Simulation summary

compound; symmetry; case; functional; remark; result
beta-MgMoO4; -; free carriers (electrons); r2SCAN+SOC; -; "thermoelectric power at 300 K and a carrier density of 1e+18 cm⁻³ -672 uV/K; thermoelectric power at 300 K and a carrier density of 1e+19 cm⁻³ -474 uV/K; thermoelectric power at 300 K and a carrier density of 1e+20 cm⁻³ -280 uV/K; thermoelectric power at 300 K and a carrier density of 1e+21 cm⁻³ -110 uV/K"
Sc8Zr2ZnHg; I4/mmm; +2% uniaxial strain along [110], other dimensions held; r²SCAN; -; "density of states within about 0.4 eV of the Fermi energy 1.295 states/eV per atom; strain energy per atom 3.081 meV per atom; applied uniaxial stress (σ > 0 for tension) 2.130 GPa"
alpha-Co2P2O7; P21/c; at 600 K; r2SCAN+U; -; "frequency ω at which the normalized cumulative κ_L of 100 nm grains reaches 50% 68 cm⁻¹; frequency ω at which the normalized cumulative κ_L of 100 nm grains reaches 90% 284 cm⁻¹"
C7H5NO3S; P2_1/c; -; r2SCAN+rVV10; -; "main component V_zz of the EFG tensor at N -7.93 ×10²¹ V/m²; nitrogen electric field gradient (EFG) asymmetry parameter 0.44; magnitude of the N quadrupole coupling constant 3.92 MHz; highest nuclear quadrupole resonance frequency of nitrogen 3.37 MHz; main component V_zz of the EFG tensor at S 6.05 ×10²¹ V/m²; sulfur electric field gradient (EFG) asymmetry parameter 0.14"
ordered Sn0.8Ge0.2Se; I4; free carriers (electrons); HSE06+SOC; -; (S²σ/τ)_max at T = 600 K subject to abs(S) ≥ 100 μV/K 32 ×10¹⁰ W/(m K² s)
Ba5In; C2/m; -; r²SCAN; -; K_0 10 GPa
Ti2PdCu3; C2/c; -; r²SCAN; -; "largest sphere-integrated spin magnetic moment 0.35 Bohr magnetons; splitting between spin-up and spin-down bands averaged over the top 1 eV of filled states 0.028 eV; average spin splitting within 1 eV above the conduction band minimum 0.032 eV; energy by which the best altermagnetic configuration is favored over the best non-altermagnetic one 0.0 meV per magnetic atom"
EuMnNH2; P4/mmm; -; r²SCAN; -; "volume-normalized absorption cross section of a small nanosphere in water (400–700 nm) 24 μm²/μm³; volume-normalized absorption cross section of a small nanosphere in water (700–1350 nm) 9.6 μm²/μm³"
YIrZn; Cmcm; -; r²SCAN; -; intrinsic resistivity at 300 K 30.3 μΩ cm
TlBiPo2; R-3m; at 300 K; r2SCAN+rVV10; -; "median heat-carrier MFP 6.5 nm; median speed of heat-carrying phonons 1.3 km s⁻¹; κ-weighted median phonon relaxation time 4.7 ps"
SrAl2GeO6; C2/c; Al_Ge center; r2SCAN with HSE06 band edges; further charges may be stable; full width at half maximum of the emission band at 300 K for electron capture at charge 0 0.79 eV
ordered CdGeAs0.5P1.5; C2; -; HSE06; -; BTE-calculated κ_latt in the direction of easiest heat flow at 300 K (DFT-HSE06) 12.24 W m-1 K-1